At the HSE06 hybrid DFT level, CPO2NF2 (I-4, tetragonal) shows a calculated band gap of 7.83 eV. At the r2SCAN meta-GGA level, the (110) face of barium monoferrite (BaFe2S4) (remark: perhaps lowered by a distortion) shows a surface energy of 0.34 J/m2. According to r²SCAN+rVV10 with HSE06 band edges, a Mg2SiO4(101)/B6As(0001) heterostructure, fit 2 has a valence offset (film less substrate) of -2.78 eV and a conduction offset (film less substrate) of 0.614 eV. At the r2SCAN meta-GGA level, RbNa2Cd2F7 (I4/mmm, tetragonal) shows an electron density of states mass of 0.50 m_e, an effective density of conduction states at 300 K of 9e+18 per cm³, a distance to the next conduction band of 1.66 eV, a hole mass of 1.1 m_e, a hole density of states mass of 3.5 m_e and an effective density of valence states at 300 K of 1.6e+20 per cm³. At the r2SCAN meta-GGA level, Ba2HfSnO6 (Fm-3m) shows a shear modulus of 103 GPa, a Young's modulus of 257 GPa, a Poisson ratio of 0.24, a density of 7.75 g/cm³, a hydrostatic bulk modulus of 166 GPa and a universal anisotropy index of 0.01. At the r²SCAN+rVV10 level, a disordered solid solution of (Bi0.639Au0.361)2Se3 (R-3m, rhombohedral) (remark: The cell didn't keep the structure that is given, since its atoms moved up to 1.1 Å from their sites and its layers have bonded to each other (one Se-Se contact between them has closed from 3.48 to 2.35 Å), so its values are those of a distorted form) shows a mean lengths of the given structures bonds (Bi–Se) of 3.00 Å and a mean lengths of the given structures bonds (Au–Se) of 2.84 Å. At the PBEsol+DMFT level, ZrHfCrC (P-6m2, hexagonal) (in the ZrWCrC lattice) shows a largest lasting moment of a d shell in the paramagnet of 0.388 μB, a largest instantaneous moment of a d shell of 1.933 μB and a mass enhancement of the quasiparticles of 1.199. At the r²SCAN+rVV10 level, a-B–C–N–H (44 at.% B, 7 at.% C, 41 at.% N and 8 at.% H, ρ = 2.928 g/cm³) (remark: a learned potential made the glass; the glass is under strong stress) shows a harmonic heat capacity (100 K) of 0.0997 J/(g K), a harmonic heat capacity (150 K) of 0.249 J/(g K), a harmonic heat capacity (200 K) of 0.431 J/(g K), a harmonic heat capacity (250 K) of 0.622 J/(g K), a harmonic heat capacity (300 K) of 0.805 J/(g K) and a harmonic heat capacity (400 K) of 1.12 J/(g K). According to RPBE, antiferroelectric orthorhombic lead hafnate (remark: of the electrons alone, at long wavelengths) has a refractive index of 2.42 and a birefringence of 0.0569. At the HSE06 hybrid DFT level, Mn2CrTaO6 (R3, rhombohedral) shows an electronic permittivity of 4.81, a refractive index of 2.19, a birefringence of 0.013, a reflectance below the gap of 0.140 and an electronic polarisability of 14.6 Å³ per formula unit. According to r2SCAN meta-GGA, Sr2In3Sn (Cm, monoclinic) has a states at the Fermi level of 0.38 per eV per atom. According to r2SCAN meta-GGA, Ti3Sn7O20 (Cmmm) has an electron mass (along c) of 1.7 m_e, an electron mass (along a) of 2.0 m_e and an electron mass (along b) of 2.6 m_e. At the HSE06 hybrid DFT level, KNaPuCl6 (P-31c) shows a calculated band gap of 2.88 eV. At the r2SCAN meta-GGA level, Th2Pd(111) surface (I4/mcm, tetragonal) shows a work function of 3.25 eV. At the r²SCAN+U level, Ba4CoNbO8 (Cmmm) (at 600 K) shows a lattice thermal conductivity within one 100 nm grain (a) of 2.0 W/(m K), a lattice thermal conductivity within one 100 nm grain (b) of 1.5 W/(m K) and a lattice thermal conductivity within one 100 nm grain (c) of 1.9 W/(m K). According to r2SCAN meta-GGA, YZrTi (Pmmn, orthorhombic) has a volume of 24.1 Å³/atom.